{"compound": "EuB2O4", "space_group": "Pbcn", "method": "r2SCAN meta-GGA", "remark": "the magnetic order is undecided", "magnetic moment [μB/formula unit]": 7.0}
{"compound": "Li2AgAs", "space_group": "F-43m", "method": "r²SCAN+rVV10", "magnetic moment per formula unit [μB]": 0.00}
{"compound": "CrCuTe4", "space_group": "#12", "method": "r²SCAN+rVV10", "magnetic moment [μB per formula unit]": 0.00}
{"compound": "Ti2VSi2C5", "space_group": "#156", "method": "AM05", "magnetic moment [μB/formula unit]": 0.01}
{"compound": "FeAgCl3", "space_group": "#9", "method": "r²SCAN+rVV10", "total spin moment [μB/formula unit]": 0.00}
{"compound": "MnFeRhGe", "space_group": "F-43m", "method": "WC", "remark": "another spin order may be lower", "total spin moment [μB per formula unit]": 4.03}
{"compound": "FePdNi", "space_group": "I4mm", "method": "GGA-PBEsol", "net magnetic moment [μB/formula unit]": 3.71}
{"compound": "W3Ta4C4", "space_group": "#139", "method": "GGA-PBE", "total magnetic moment [μB/formula unit]": 0.00}
{"compound": "Ir2FeMn", "space_group": "#119", "method": "GGA-PBEsol", "remark": "doubtful; another spin order may be lower", "magnetic moment [μB/formula unit]": 0.82}
{"compound": "ThMnBi25PbSe18S3", "space_group": "#1", "method": "r²SCAN+rVV10", "remark": "the magnetic order is undecided", "M_tot [μB per formula unit]": 4.92}
{"compound": "In4MgSc3", "space_group": "#139", "method": "r2SCAN meta-GGA", "remark": "the magnetic order is undecided", "total spin moment [μB per formula unit]": 0.98}
{"compound": "Ag4RuTi3", "space_group": "#123", "method": "GGA-PBEsol", "remark": "another spin order may be lower", "net moment per formula unit [μB]": 0.51}
{"compound": "FeCu2Au", "space_group": "R-3m", "method": "r2SCAN meta-GGA", "remark": "another spin order may be lower", "magnetic moment [μB/formula unit]": 3.04}
{"compound": "Sn2HgCaAs4", "space_group": "#82", "method": "r²SCAN+rVV10", "net moment [μB/formula unit]": 0.00}
{"compound": "RuBaO4", "space_group": "#88", "method": "r2SCAN meta-GGA", "remark": "not the ground state", "magnetic moment per formula unit [μB]": 2.00}
{"compound": "GaBa", "space_group": "#166", "method": "r2SCAN meta-GGA", "total magnetic moment [μB per formula unit]": 0.00}
{"compound": "B2 RhHo", "method": "OFR2", "remark": "4f moments left out", "M_tot [μB per formula unit]": 0.00}
{"compound": "Ca2TeI2", "space_group": "#71", "method": "HSE06+D3", "magnetic moment [μB per formula unit]": 0.00}
{"compound": "V2Mo5S13", "space_group": "R3", "method": "r2SCAN meta-GGA", "total spin moment [μB per formula unit]": 0.00}
{"compound": "NbCrC2", "space_group": "#166", "method": "DFT-LDA", "remark": "other calculations of this phase find no net moment", "total magnetic moment per formula unit [μB]": 1.28}
{"compound": "CsSc9Ir8Pt4Al5Te2", "space_group": "P3m1", "method": "r2SCAN meta-GGA", "remark": "the magnetic order is undecided", "total magnetic moment [μB/formula unit]": 0.75}
{"compound": "Ge2RuI6", "space_group": "P2/m", "method": "r²SCAN+rVV10", "magnetic moment [μB per formula unit]": 0.00}
{"compound": "CuCdO4H4", "space_group": "#4", "method": "r²SCAN+rVV10", "net magnetic moment [μB per formula unit]": 0.00}
{"compound": "Rh3Mn2In", "space_group": "#123", "method": "GGA-PBEsol", "remark": "another spin order may be lower", "net moment per formula unit [μB]": 8.25}